Calculated properties

According to harmonic phonons (r²SCAN+U, with PBEsol+U's Born charges), manganosite (MnO) (element: O) has a first phononic bandgap edge ratio f_upper/f_lower from r2SCAN+U (1 when there is no gap) of 1, a phonon zero-point energy EZP from r2SCAN with a Hubbard U correction of 49.6 meV atom⁻¹, a phonon entropy at 298 K calculated with r²SCAN+U of 46.0 J/(mol K), a CV at 298 K (harmonic, r²SCAN+U) of 42.8 J/(mol K), a normalized first moment of the O-projected phonon density of states (r2SCAN+U) of 347 cm-1 and a mean force constant of the oxygen sublattice at the r²SCAN+U level of 121 N/m. In experiments on it, the standard entropy is 14.27 cal/(mol K) (298 K) and the heat capacity is 45.4 J/(mol K) (298 K).
At the r²SCAN+U, harmonic level, lead titanium oxide (PbTi2O5) (space group Pmmn, No. 59) shows a first phononic bandgap edge ratio f_upper/f_lower from r2SCAN+U (1 when there is no gap) of 1.11, a phonon zero-point energy EZP from r2SCAN with a Hubbard U correction of 65.2 meV atom⁻¹ and a phonon entropy at 298 K calculated with r²SCAN+U of 177.6 J/(mol K).
According to harmonic phonons (r²SCAN+U, with PBEsol+U's Born charges), BaMn2Si2O7 (space group C2/c, No. 15) has a first phononic bandgap edge ratio f_upper/f_lower from r2SCAN+U (1 when there is no gap) of 1.07, a phonon zero-point energy EZP from r2SCAN with a Hubbard U correction of 76.6 meV atom⁻¹, a phonon entropy at 298 K calculated with r²SCAN+U of 245 J/(mol K) and a CV at 298 K (harmonic, r²SCAN+U) of 214 J/(mol K).
At the r²SCAN+U, harmonic level, lanthanum copper oxide (LaCuO3) (space group Pnma, No. 62) shows a first phononic bandgap edge ratio f_upper/f_lower from r2SCAN+U (1 when there is no gap) of 1, a phonon zero-point energy EZP from r2SCAN with a Hubbard U correction of 57.8 meV atom⁻¹ and a phonon entropy at 298 K calculated with r²SCAN+U of 109.0 J/(mol K).
At the harmonic phonons (r²SCAN+U, with PBEsol+U's Born charges) level, LiMnO2 (space group Pmmn) shows a first phononic bandgap edge ratio f_upper/f_lower from r2SCAN+U (1 when there is no gap) of 1, a phonon zero-point energy EZP from r2SCAN with a Hubbard U correction of 67.6 meV atom⁻¹, a phonon entropy at 298 K calculated with r²SCAN+U of 68.8 J/(mol K) and a CV at 298 K (harmonic, r²SCAN+U) of 76.4 J/(mol K).
According to harmonic phonons (r²SCAN+U, with PBEsol+U's Born charges), Li7V2O6F3 (space group C2/m, No. 12) has a first phononic bandgap edge ratio f_upper/f_lower from r2SCAN+U (1 when there is no gap) of 1, a phonon zero-point energy EZP from r2SCAN with a Hubbard U correction of 69.2 meV atom⁻¹, a phonon entropy at 298 K calculated with r²SCAN+U of 284 J/(mol K), a CV at 298 K (harmonic, r²SCAN+U) of 342 J/(mol K) and a r2SCAN+U lattice heat capacity per unit volume at 298 K in the harmonic approximation of 3.76 MJ/(m³·K).